Computed values

[r2SCAN] (100)-oriented FeB-type NdPt surface, outermost layer Pt, subsurface Nd: surface energy = 1.18 J/m2
[r2SCAN] (001)-oriented Cu5Sn2S7 surface (space group #5), outermost layer half a plane of Cu, subsurface S: surface energy = 0.53 J/m2
[PBEsol] (001)-oriented VSn2 surface (space group #70): surface energy = 1.18 J/m2
[r2SCAN] (100)-oriented GeTcO4 surface (space group #13): surface energy = 1.39 J/m2
[r2SCAN+rVV10] (102)-oriented Ga4GeSb2Te surface (space group #121): surface energy = 0.72 J/m2
[r2SCAN] (102)-oriented Sc3ZrN3 surface (space group #12): surface energy = 1.52 J/m2
[r2SCAN+D4] (0001)-oriented AlSe surface (space group #160): surface energy = 0.10 J/m2
[r2SCAN] Pb2UO2(PO4)2 (space group P-1), (100) surface: surface energy = 0.41 J/m2
[r2SCAN] (101)-oriented WO3 surface (space group #60), outermost layer 0.5 W (out of WO), subsurface W0.5O (out of WO), 2 O, 2 O, WO, WO and 2 O: surface energy = 0.67 J/m2
[r2SCAN] (131)-oriented Sr5CaO6 surface (space group #12), outermost layer Sr5CaO6, subsurface Sr5CaO6: surface energy = 0.63 J/m2
[r2SCAN] (001)-oriented Sc2GeTe surface (space group #129): surface energy = 0.17 J/m2
[r2SCAN] (211)-oriented Na2MnSe2 surface (space group #72): surface energy = 0.42 J/m2
[r2SCAN] Sm3InS6 (space group Cmc21), (110) surface: surface energy = 0.59 J/m2
[r2SCAN] ZrTaSb (space group Pnma), (210) surface: surface energy = 1.35 J/m2
[r2SCAN+rVV10] (100)-oriented Hg2CdS3 surface (space group #36), outermost layer HgS, subsurface CdS: surface energy = 0.32 J/m2
[r2SCAN+rVV10] CsK2As (space group Fm-3m), (210) surface (remark: perhaps lowered by a distortion): surface energy = 0.39 J/m2